| crystal | case | functional | remark | minimum stable defect charge q [e] |
|---|---|---|---|---|
| wurtzite GaN | B_Ga–V_Ga pair | HSE06 hybrid DFT | B_Ga–v_Ga can rearrange into a lower defect; shallow levels aren't counted | -3 |
| m-HfO₂ | S_O–Nᵢ pair | HSE06 hybrid DFT | S_O–N_i(-3) may not be converged; S_O–N_i can rearrange into a lower defect; a level of S_O–N_i may be missing; shallow levels aren't counted | -3 |